Computed values

When Fe2RuAl3 (space group P4/mmm) is calculated with HSEsol (remark: doubtful: it relaxed to a cell whose proportions differ from the given one's by over 8%), the conventional cell volume is 77.38 Å³ and the number of formula units Z is 1.
We ran PET-MAD-S 1.6 (machine-learned potential) on Al$_{3}$Nb$_{2}$Ti$_{3}$ (space group P6$_{3}$/mcm, hexagonal) and found that its conventional cell volume (16 atoms) is 278.9 Å³ and its volume per atom is 17.43 Å³.
We ran r2SCAN on TiYZr (space group Pmmn, orthorhombic) and found that its conventional cell volume (Z = 2) is 144.7 Å³ and its volume per atom is 24.12 Å³.
When CrCu$_{3}$Fe$_{3}$O$_{15}$Sc$_{5}$ (space group P31m, trigonal) is calculated with r2SCAN+U, the conventional cell volume (27 atoms) is 318.3 Å³.
When Mo$_{3}$S$_{2}$Se$_{4}$ (space group Cm, monoclinic) is calculated with r2SCAN+D3(BJ), the conventional cell volume is 352.1 Å³ and the number of formula units Z is 2.
We ran SevenNet-l3i5 (machine-learned potential) on GaMg$_{2}$Y$_{3}$ (space group C2/m, monoclinic) and found that its conventional cell volume (Z = 2) is 305.8 Å³.
When Cl$_{4}$SSr$_{3}$ (space group P6$_{3}$mc, hexagonal) is calculated with r2SCAN, the conventional cell volume (Z = 2) is 484.2 Å³.
We ran rev-vdW-DF2 on Ag$_{3}$Rb$_{2}$KSb$_{2}$ (space group R$\bar{3}$m) and found that its conventional cell volume (hexagonal axes) is 799.9 Å³ and its number of atoms in the cell is 24.
We ran LDA+U on BaO$_{6}$PbTi$_{2}$ (space group P4/mmm, tetragonal) and found that its conventional cell volume (10 atoms) is 121.7 Å³.
When Cl$_{12}$H$_{6}$Re (space group P$\bar{1}$, triclinic) is calculated with r2SCAN+rVV10, the conventional cell volume (Z = 1) is 395.2 Å³.
We ran GFN1-xTB (tight binding) on silver iodide (space group F$\bar{4}$3m, cubic) and found that its conventional cell volume (8 atoms) is 287.7 Å³.
We ran PBEsol on BiLuO$_{2}$Y (space group I4mm, tetragonal) and found that its conventional cell volume is 191.1 Å³, its number of atoms in the cell is 10 and its volume per atom is 19.11 Å³.